Simulation summary

r2SCAN meta-GGA run on TiRuIrAl intermetallic (F-43m, #216), at T = 300 K finished: cubic anharmonic force as a percentage of the harmonic force at classical thermal displacements = 9, percent 4-phonon contribution to τ⁻¹ of heat-carrying phonons = 2, coherence contribution to lattice thermal conductivity in percent = 0.00
r2SCAN meta-GGA run on La2(CN2)NCl (Cmmm, #65), at T = 600 K finished: cubic anharmonic force as a percentage of the harmonic force at classical thermal displacements = 21
r2SCAN+rVV10 run on MnGa2Te3S (P1, #1), at T = 300 K finished: cubic anharmonic force as a percentage of the harmonic force at classical thermal displacements = 20, percent 4-phonon contribution to τ⁻¹ of heat-carrying phonons = 10, coherence contribution to lattice thermal conductivity in percent = 1
r2SCAN meta-GGA run on CuNb3O8 (P21/c), at 300 K finished: cubic anharmonic force as a percentage of the harmonic force at classical thermal displacements = 16, percent 4-phonon contribution to τ⁻¹ of heat-carrying phonons = 13, coherence contribution to lattice thermal conductivity in percent = 37
r2SCAN+U run on monoclinic Li2Fe(SO4)2, at T = 300 K finished: cubic anharmonic force as a percentage of the harmonic force at classical thermal displacements = 14, percent 4-phonon contribution to τ⁻¹ of heat-carrying phonons = 21, coherence contribution to lattice thermal conductivity in percent = 18
r2SCAN+rVV10 run on Cs2SeBr4Cl2 (I4/mmm, #139), at T = 300 K finished: cubic anharmonic force as a percentage of the harmonic force at classical thermal displacements = 22, percent 4-phonon contribution to τ⁻¹ of heat-carrying phonons = 21, coherence contribution to lattice thermal conductivity in percent = 14
r2SCAN+U run on Zn3CoO4 (Pmn21), at 300 K finished: cubic anharmonic force as a percentage of the harmonic force at classical thermal displacements = 22, percent 4-phonon contribution to τ⁻¹ of heat-carrying phonons = 15, coherence contribution to lattice thermal conductivity in percent = 1
r2SCAN meta-GGA run on samarium beryllium chromium sulfide Sm3BeCrS7 (P63, #173), at T = 300 K finished: cubic anharmonic force as a percentage of the harmonic force at classical thermal displacements = 17, percent 4-phonon contribution to τ⁻¹ of heat-carrying phonons = 4, coherence contribution to lattice thermal conductivity in percent = 9
r2SCAN+U run on GdMnGe2O7 (Cmme), at 300 K finished: cubic anharmonic force as a percentage of the harmonic force at classical thermal displacements = 14, percent 4-phonon contribution to τ⁻¹ of heat-carrying phonons = 5, coherence contribution to lattice thermal conductivity in percent = 5
r2SCAN+rVV10 run on dysprosium cadmium sulfide Dy2CdS4 (Fd-3m, #227), at T = 300 K finished: cubic anharmonic force as a percentage of the harmonic force at classical thermal displacements = 20, percent 4-phonon contribution to τ⁻¹ of heat-carrying phonons = 11, coherence contribution to lattice thermal conductivity in percent = 3
r2SCAN+U run on sodium manganese chloride Na2Mn3Cl8 (R-3m, #166), at T = 300 K finished: cubic anharmonic force as a percentage of the harmonic force at classical thermal displacements = 25, percent 4-phonon contribution to τ⁻¹ of heat-carrying phonons = 10, coherence contribution to lattice thermal conductivity in percent = 20
r2SCAN meta-GGA run on AgSi2BO6 (C2/c, #15), at T = 600 K finished: cubic anharmonic force as a percentage of the harmonic force at classical thermal displacements = 19, percent 4-phonon contribution to τ⁻¹ of heat-carrying phonons = 24, coherence contribution to lattice thermal conductivity in percent = 37
r2SCAN meta-GGA run on Tb3GaO6 (Cmc21), at 300 K finished: cubic anharmonic force as a percentage of the harmonic force at classical thermal displacements = 16, percent 4-phonon contribution to τ⁻¹ of heat-carrying phonons = 5, coherence contribution to lattice thermal conductivity in percent = 6
r2SCAN+U run on zinc cobalt tungsten oxide Zn2CoWO6 (R3, #146), at T = 300 K finished: cubic anharmonic force as a percentage of the harmonic force at classical thermal displacements = 17, percent 4-phonon contribution to τ⁻¹ of heat-carrying phonons = 14, coherence contribution to lattice thermal conductivity in percent = 20
r2SCAN meta-GGA run on pyrochlore Y2Ge2O7 (Fd-3m), at 300 K finished: cubic anharmonic force as a percentage of the harmonic force at classical thermal displacements = 12, percent 4-phonon contribution to τ⁻¹ of heat-carrying phonons = 8, coherence contribution to lattice thermal conductivity in percent = 8
r2SCAN meta-GGA run on erbium copper sulfide ErCuS2 (Pnma, #62), at T = 300 K finished: cubic anharmonic force as a percentage of the harmonic force at classical thermal displacements = 22, percent 4-phonon contribution to τ⁻¹ of heat-carrying phonons = 19, coherence contribution to lattice thermal conductivity in percent = 9
r2SCAN meta-GGA run on yttrium scandium indium sulfide Y2ScInS6 (R3, #146), at T = 300 K finished: cubic anharmonic force as a percentage of the harmonic force at classical thermal displacements = 19, percent 4-phonon contribution to τ⁻¹ of heat-carrying phonons = 6, coherence contribution to lattice thermal conductivity in percent = 9
r2SCAN meta-GGA run on Ba6SrZr(BO3)6 (R-3), at 300 K finished: cubic anharmonic force as a percentage of the harmonic force at classical thermal displacements = 14, percent 4-phonon contribution to τ⁻¹ of heat-carrying phonons = 9, coherence contribution to lattice thermal conductivity in percent = 22
r2SCAN meta-GGA run on magnesium tungstate (P2/c, #13), at T = 300 K finished: cubic anharmonic force as a percentage of the harmonic force at classical thermal displacements = 14, percent 4-phonon contribution to τ⁻¹ of heat-carrying phonons = 6, coherence contribution to lattice thermal conductivity in percent = 5
r2SCAN meta-GGA run on Bi2W3O10(TeO3)2 (C2/c, #15), at T = 300 K finished: cubic anharmonic force as a percentage of the harmonic force at classical thermal displacements = 14, percent 4-phonon contribution to τ⁻¹ of heat-carrying phonons = 13, coherence contribution to lattice thermal conductivity in percent = 43
r2SCAN meta-GGA run on zirconium selenide Zr2Se (Pnnm, #58), at T = 600 K finished: cubic anharmonic force as a percentage of the harmonic force at classical thermal displacements = 21, percent 4-phonon contribution to τ⁻¹ of heat-carrying phonons = 7, coherence contribution to lattice thermal conductivity in percent = 14
r2SCAN+U run on Na3Co2SbO6 (C2/m), at 300 K finished: cubic anharmonic force as a percentage of the harmonic force at classical thermal displacements = 17, percent 4-phonon contribution to τ⁻¹ of heat-carrying phonons = 7, coherence contribution to lattice thermal conductivity in percent = 5
r2SCAN meta-GGA run on strontium palladium iridium oxide Sr2PdIrO6 (C2/m, #12), at T = 600 K finished: cubic anharmonic force as a percentage of the harmonic force at classical thermal displacements = 23, percent 4-phonon contribution to τ⁻¹ of heat-carrying phonons = 16, coherence contribution to lattice thermal conductivity in percent = 12
r2SCAN meta-GGA run on NiGaCr4Se8 (F-43m), at 300 K finished: cubic anharmonic force as a percentage of the harmonic force at classical thermal displacements = 18, percent 4-phonon contribution to τ⁻¹ of heat-carrying phonons = 7, coherence contribution to lattice thermal conductivity in percent = 2